With r2SCAN+rVV10, we obtain for C6H8KN5O2 (C2/c) a vibrational entropy S$_{vib}$ at T = 50 K of 40 J/(mol K), a vibrational entropy S$_{vib}$ at T = 100 K of 99 J/(mol K), a vibrational entropy S$_{vib}$ at T = 200 K of 196 J/(mol K), a vibrational entropy S$_{vib}$ at T = 298 K of 277 J/(mol K), a vibrational entropy S$_{vib}$ at T = 600 K of 482 J/(mol K) and a vibrational entropy S$_{vib}$ at T = 1000 K of 686 J/(mol K).